MgPd5Ga2 in I4/mmm by r2SCAN => reflectance at 450 nm 59 %, reflectance at 550 nm 67 %, reflectance at 633 nm 67 %, reflectance at 650 nm 67 %
Hf3Rh4Al in P4/mmm by r2SCAN => reflectance at 450 nm 38 %, reflectance at 550 nm 34 %, reflectance at 633 nm 40 %, reflectance at 650 nm 42 %